Computed values

r²SCAN+U gives FeK₃O₈V₂ (P-3m1) an O 2p electron count per atom (filled states) of 5.0 and a normalized first moment of the occupied O 2p projected density of states about the VBM of -1.93 eV.
r²SCAN gives Cr₃Ga₄ (C2/m) a plasma frequency ω_p of 1.67 eV, a root-mean-square Fermi velocity of 2.12 ×10⁵ m/s, a λ × ρ_0 of 40.6 ×10⁻¹⁶ Ω m², a lowest free-carrier plasma energy of 1.13 eV, a highest plasma frequency ω_p in any direction of 2.13 eV and a resistivity–mean free path product along the best axis of 26.5 ×10⁻¹⁶ Ω m².